Cd7Cu in Fmmm / r²SCAN (remark: doubtful: it relaxed to a cell whose proportions differ from the given one's by over 8%) / unit-cell volume (32 atoms): 651.6 Å³
Mg2Ru5Sn2Sb in Cm / r²SCAN / unit-cell volume: 314.4 Å³ / number of atoms in the cell: 20
CsLaMo2O8 (cesium lanthanum molybdenum oxide) in C2/c / HSE / unit-cell volume (48 atoms): 719.0 Å³
PbHg2ZnTeS3 in Pmm2 / PBE0 / unit-cell volume: 229.7 Å³ / number of atoms in the cell: 8
Zr14O3N13 in Pm / r²SCAN / unit-cell volume (30 atoms): 374.4 Å³
SnGeO4 in I41/a / rigid-ion Morse (force field) / unit-cell volume: 261.2 Å³ / number of formula units Z: 4
naquite (FeSi) / SevenNet-0 (machine-learned potential) / unit-cell volume (Z = 4): 88.05 Å³
CsAu(OH)2 in C2 / r²SCAN / unit-cell volume: 212.0 Å³ / number of atoms in the cell: 12
Ga5AlN6 (gallium aluminum nitride) in R3 / GFN1-xTB (tight binding) / unit-cell volume (hexagonal axes): 462.5 Å³ / number of formula units Z: 3
MnPt3O6 (manganese platinum oxide) in Cmmm / r²SCAN / unit-cell volume (Z = 2): 228.0 Å³ / volume per atom: 11.40 Å³
K2NaFeBr6 (potassium sodium iron bromide) in Fm-3m / mBEEF (remark: not the ground state) / unit-cell volume (40 atoms): 1252 Å³
Ca-Mn-Pd compound CaMn4Pd in Cmc21 / GGA-PBE / unit-cell volume (Z = 4): 424.8 Å³
CsRbTl2Te4 in I422 / r²SCAN+rVV10 / unit-cell volume (16 atoms): 607.8 Å³ / volume per atom: 37.99 Å³
Ba2SiSe5 in Cm / GGA-PBEsol / unit-cell volume (Z = 2): 473.1 Å³
LiYSSe in R3m / r²SCAN / unit-cell volume (hexagonal axes, Z = 3): 261.4 Å³
Hf4TiS5Se5 in P3m1 / PET-MAD-S 1.6+D3(BJ) (machine-learned potential) / unit-cell volume: 346.0 Å³ / number of atoms in the cell: 15 / volume per atom: 23.07 Å³
Cu2ZnSiSe4 in I-42m / sX-LDA / unit-cell volume (Z = 2): 336.1 Å³ / volume per atom: 21.00 Å³
Ti5C2N3 in R-3m / r²SCAN / unit-cell volume (hexagonal axes, Z = 3): 293.3 Å³
Cu-Al compound Cu3Al2 in R-3m / r²SCAN / unit-cell volume (hexagonal axes, 15 atoms): 188.8 Å³
CeTi14Sn4TcO40 in P1 / r²SCAN / unit-cell volume: 663.6 Å³ / number of atoms in the cell: 60 / volume per atom: 11.06 Å³
ZrN (zirconium nitride) in P63/mmc / PBE+rVV10L / unit-cell volume (4 atoms): 48.19 Å³
zircon-type HfSiO4 / r²SCAN / unit-cell volume (Z = 4): 256.4 Å³
BaSrYVO6 in I-4 / r²SCAN / unit-cell volume: 273.5 Å³ / number of atoms in the cell: 20
Nb-Co-Ag compound NbCo2Ag in Fm-3m / r²SCAN / unit-cell volume: 215.2 Å³ / number of atoms in the cell: 16